[r2SCAN+rVV10] Au₂Cs₂Te₄U (space group C2/m, no. 12): N(E_F) with SOC = 0.31 per eV per atom
[DFT (r2SCAN)] Mg2Ir2Ge (space group C2/c): N(E_F) with SOC = 0.14 per eV per atom
[DFT (r2SCAN)] AgPt₈Y₃ (space group R3m, no. 160): N(E_F) with SOC = 0.58 per eV per atom
[DFT (r2SCAN)] Ir₃Sn₅Y₂ (space group Cmc2₁, no. 36): N(E_F) with SOC = 0.40 per eV per atom
[DFT (r2SCAN)] Mo₆VW₅ (space group Immm, no. 71): N(E_F) with SOC = 0.43 per eV per atom
[r2SCAN+rVV10] CuTe3 (space group R-3m): N(E_F) with SOC = 0.52 per eV per atom
[DFT (r2SCAN)] Sc2MgIr3 (space group Cmmm): N(E_F) with SOC = 0.29 per eV per atom, cohesive energy including spin-orbit coupling = 5.70 eV per atom
[DFT (r2SCAN)] La₂PtZn (space group Amm2, no. 38): N(E_F) with SOC = 0.79 per eV per atom, cohesive energy including spin-orbit coupling = 4.35 eV per atom
[r2SCAN+rVV10] K₂Pa₂PuTe₆ (space group C2/m, no. 12): N(E_F) with SOC = 0.63 per eV per atom
[r2SCAN+rVV10] BaBiAs (space group P21/m): N(E_F) with SOC = 0.36 per eV per atom
[DFT (r2SCAN)] CrPd5Pt2 (space group Pbam): N(E_F) with SOC = 1.27 per eV per atom
[r2SCAN+rVV10] TaTe2 (space group P63/mmc): N(E_F) with SOC = 0.57 per eV per atom
[r2SCAN+rVV10] BaPSn (space group P4/nmm, no. 129): N(E_F) with SOC = 0.34 per eV per atom
[DFT (r2SCAN)] GdInPt₄ (space group F4̄3m, no. 216): N(E_F) with SOC = 0.47 per eV per atom
[DFT (r2SCAN)] Au₆Mg₅Zr (space group Immm, no. 71): N(E_F) with SOC = 0.35 per eV per atom
[DFT (r2SCAN)] Ce₃P₆Pu₂Th (space group C2/m, no. 12): N(E_F) with SOC = 1.00 per eV per atom
[DFT (r2SCAN)] AuTi₂ (space group I4/mmm, no. 139): N(E_F) with SOC = 0.37 per eV per atom
[DFT (r2SCAN)] Al₄AuY₂Zn₃ (space group P4̄m2, no. 115): N(E_F) with SOC = 0.31 per eV per atom
[DFT (r2SCAN)] Ta5VMn4 (space group P4/mmm): N(E_F) with SOC = 0.42 per eV per atom, cohesive energy including spin-orbit coupling = 5.63 eV per atom
[DFT (r2SCAN)] In₂Pt₂Sr (space group I4/mmm, no. 139): N(E_F) with SOC = 0.50 per eV per atom
[DFT (r2SCAN)] TiIrSn (space group F-43m): N(E_F) with SOC = 1.04 per eV per atom
[DFT (r2SCAN)] CePtZn (space group Pnma): N(E_F) with SOC = 1.48 per eV per atom
[DFT (r2SCAN)] PrPt₅ (space group P6/mmm, no. 191): N(E_F) with SOC = 0.65 per eV per atom
[DFT (r2SCAN)] Co2AuS4 (space group Fd-3m): N(E_F) with SOC = 0.47 per eV per atom
[r2SCAN+rVV10] Bi₄CaSr (space group Pm, no. 6): N(E_F) with SOC = 0.27 per eV per atom
[DFT (r2SCAN)] Ga₂Sc₆Sn (space group Immm, no. 71): N(E_F) with SOC = 0.84 per eV per atom
[DFT (r2SCAN)] AuInTi₂ (space group Pmmm, no. 47): N(E_F) with SOC = 0.64 per eV per atom
[r2SCAN+rVV10] Co3PtTe8 (space group C2/m): N(E_F) with SOC = 0.38 per eV per atom
[DFT (r2SCAN)] B₄Mn₃W (space group Pm, no. 6): N(E_F) with SOC = 0.24 per eV per atom, cohesive energy including spin-orbit coupling = 5.69 eV per atom
[r2SCAN+rVV10] ScInTe2 (space group R3m): N(E_F) with SOC = 0.09 per eV per atom
[DFT (r2SCAN)] CuGa₂Ir₄Sc (space group P4/mmm, no. 123): N(E_F) with SOC = 0.35 per eV per atom
[DFT (r2SCAN)] BLaPt₂ (space group P6₂22, no. 180): N(E_F) with SOC = 0.26 per eV per atom, cohesive energy including spin-orbit coupling = 6.06 eV per atom